{"formula": "cesium rubidium fluoride Cs3RbF", "sg": "P21/c", "xc": "r²SCAN+rVV10", "cohesive energy [eV/atom]": 1.94, "density [g/cm³]": 2.03}
{"formula": "Ba6AgAu", "sg": "R-3", "xc": "r²SCAN", "cohesive energy [eV/atom]": 2.58, "density [g/cm³]": 4.27}